Q: What does HSE06 give for β-cristobalite SiO₂ in I4̄2d, tetragonal (+3% isotropic strain within the (110) plane)?
A: The out-of-plane strain ε⊥ for the (110) orientation is -0.524 %.

Q: What does PBEsol give for tetragonal CuCoTi₄ in P4/mmm, tetragonal (-1% isotropic strain within the (110) plane)?
A: The out-of-plane strain ε⊥ for the (110) orientation is 1.025 %.